Calculated properties

## TiFeIrGa intermetallic in F-43m, migration of the Fe vacancy, path: the easiest
r2SCAN on a learned potential's paths results
migration barrier by its own sites alone: 6.38 eV